We ran DFT-r2SCAN on Mg2CoNb2O8 in C2/c and found that its magnetic moment is 3.00 μB per formula unit. We ran DFT-r2SCAN on LaNiGa in P-62m and found that its magnetic moment is 0.00 μB per formula unit. We ran DFT (LDA) on tetragonal Co2Cu2Al in No. 139 (remark: another spin order may be lower) and found that its magnetic moment is 1.13 μB per formula unit. We ran r2SCANh on cubic NaYPb in No. 216 and found that its magnetic moment is 0.00 μB per formula unit. When orthorhombic zinc nitride fluoride in No. 33 is calculated with DFT-r2SCAN, the magnetic moment is 0.00 μB per formula unit. We ran DFT-r2SCAN on monoclinic Sr7Pb2Ta2N6 in No. 5 and found that its magnetic moment is 0.00 μB per formula unit. We ran PBE0 on rhombohedral potassium trifluorostannate(II) in No. 161 and found that its magnetic moment is 0.00 μB per formula unit. When rhombohedral Gd5Ga6Al9 in No. 166 is calculated with PBE+U (remark: another spin order may be lower), the magnetic moment is 7.04 μB per formula unit. We ran DFT-PBEsol on hexagonal Co3Ag in No. 187 (remark: another spin order may be lower) and found that its magnetic moment is 4.77 μB per formula unit. When orthorhombic PtAl3 in No. 63 is calculated with DFT-r2SCAN, the magnetic moment is 0.00 μB per formula unit. We ran DFT-r2SCAN on monoclinic NaAg2CrF6 in No. 14 (remark: another spin order may be lower) and found that its magnetic moment is 3.0 μB per formula unit. When monoclinic CsMnGaF7 in No. 5 is calculated with r2SCAN+U (remark: the magnetic order is undecided), the magnetic moment is 4.0 μB per formula unit. When hexagonal Ho3Ge4Si in No. 190 is calculated with DFT-r2SCAN (remark: 4f moments left out), the magnetic moment is 0.00 μB per formula unit. We ran r2SCAN+rVV10 on hexagonal dilithium disulfide in No. 194 and found that its magnetic moment is 0.00 μB per formula unit. We ran DFT-r2SCAN on anti-Ruddlesden-Popper Ca4Sb2O in I4/mmm and found that its magnetic moment is 0.00 μB per formula unit. We ran r2SCAN+rVV10 on tetragonal NbGeSb in No. 129 and found that its magnetic moment is 0.00 μB per formula unit. When trigonal Mg3Pt3ZnGe3 in No. 156 is calculated with DFT-r2SCAN, the magnetic moment is 0.00 μB per formula unit. We ran r2SCAN+SOC on cubic MoCo in No. 221 (remark: not the ground state) and found that its magnetic moment is 2.41 μB per formula unit. When cubic rubidium auride in No. 223 is calculated with DFT-PBE, the magnetic moment is 0.00 μB per formula unit. We ran DFT-r2SCAN on magnesiochromite (magnesium chromite) (remark: not the ground state) and found that its magnetic moment is 6.00 μB per formula unit. We ran HSE06+D3 on monoclinic NaAuCl2 in No. 12 and found that its magnetic moment is 0.00 μB per formula unit. When monoclinic CaPbSb2Br4 in No. 11 is calculated with r2SCAN+rVV10, the magnetic moment is 0.00 μB per formula unit. We ran DFT-r2SCAN on Co4CuRhAl2 in Cmmm (remark: another spin order may be lower) and found that its magnetic moment is 6.61 μB per formula unit. When C3H3S2I in Fmm2 is calculated with r2SCAN+D4, the magnetic moment is 0.00 μB per formula unit. We ran DFT-PBEsol on Sb2CoNiO6 in P4mm (remark: another spin order may be lower) and found that its magnetic moment is 1.01 μB per formula unit. When Na6Li2CrO6 in R-3 is calculated with PBE+U (remark: another spin order may be lower), the magnetic moment is 2.00 μB per formula unit. We ran r2SCAN+rVV10 on monoclinic KNb3O2N4 in No. 15 and found that its magnetic moment is 0.00 μB per formula unit. When tetragonal gadolinium vanadate in No. 125 is calculated with DFT-r2SCAN (remark: other calculations of this phase find no net moment), the magnetic moment is 7.00 μB per formula unit. We ran DFT-PBE on K3Cu3P2 in R-3m and found that its magnetic moment is 0.00 μB per formula unit. When monoclinic Fe8Co5Ni3 in No. 10 is calculated with DFT-PBE (remark: another spin order may be lower), the magnetic moment is 32.59 μB per formula unit. We ran DFT-r2SCAN on tetragonal LaBiOSe2 in No. 129 and found that its magnetic moment is 0.00 μB per formula unit. We ran DFT-r2SCAN on Sr3Ni2WO9 in P-3m1 (remark: another spin order may be lower) and found that its magnetic moment is 2.00 μB per formula unit.